First-principles data

K4NaAl5Te10 (space group I-4), pair: K Na; a learned potential, in random cells that it relaxed and DFT didn't; MLIP ordering energy (MLIP-relaxed cells, no DFT relaxation) 0.0 meV per atom